Simulation summary

| Crystal | Space group | Functional | N_4d(EF) of Rh in states/(eV·Rh atom) | N_5d(EF) of Pt in states/(eV·Pt atom) |
|---|---|---|---|---|
| Pt₅RhMg₂ | Pbam, orthorhombic | r²SCAN | 1.36 | 0.73 |